At the DFT (r2SCAN) level, BaSnF6 (space group Cmme, no. 67) shows an energy above hull of 75 meV/atom, a cohesive energy of 4.62 eV/atom, a density of 5.22 g/cm³ and a formation energy with spin-orbit coupling of -3.291 eV/atom.

At the DFT (r2SCAN) level, CsNa2NbO4 (space group I-42m, no. 121) shows an energy above hull of 44 meV/atom, a cohesive energy of 4.95 eV/atom and a density of 3.89 g/cm³.

According to DFT (r2SCAN), Cs2NiH4 (space group I4/mmm, no. 139) has an energy above hull of 14 meV/atom, a cohesive energy of 2.44 eV/atom and a density of 3.38 g/cm³.

According to r2SCAN+U, CoRuF6 (space group P1, no. 1) has an energy above hull of 8 meV/atom and a density of 4.72 g/cm³.

According to r2SCAN+rVV10, C30H18CuN2O8Re2S10 (space group P-1, no. 2) has an energy above hull of 305 meV/atom, a cohesive energy of 5.17 eV/atom, a density of 2.45 g/cm³ and a formation energy with spin-orbit coupling of -0.146 eV/atom.

At the r2SCAN+rVV10 level, C4H10N2S (space group P21/c) shows an energy above hull of 131 meV/atom, a cohesive energy of 4.08 eV/atom and a density of 1.31 g/cm³.

At the r2SCAN+rVV10 level, Ag5AlCl8 (space group I-4m2) shows an energy above hull of 102 meV/atom, a cohesive energy of 3.06 eV/atom and a density of 3.64 g/cm³.

According to r2SCAN+rVV10, Rb2InI3 (space group C2/m, no. 12) has an energy above hull of 31 meV/atom, a cohesive energy of 2.73 eV/atom, a density of 3.99 g/cm³ and a formation energy with spin-orbit coupling of -1.268 eV/atom.

According to r2SCAN+U, SrCuZn(PO4)2 (space group P-1) has an energy above hull of 9 meV/atom and a density of 4.45 g/cm³.

According to DFT (r2SCAN), EuBe3O4 (space group P-62c) has an energy above hull of 25 meV/atom, a cohesive energy of 6.08 eV/atom and a density of 5.00 g/cm³.

At the r2SCAN+rVV10 level, RbMgCl3 (space group P6_3/mmc, no. 194) shows an energy above hull of 0.0 meV/atom, a cohesive energy of 3.62 eV/atom and a density of 2.84 g/cm³. Experiment gives RbMgCl3 (6H, P63/mmc) a density of 2.77 g/cm³ (single crystal).

According to r2SCAN+rVV10, C16H18FNO2 (space group C2, no. 5) has an energy above hull of 165 meV/atom, a cohesive energy of 4.89 eV/atom and a density of 1.29 g/cm³.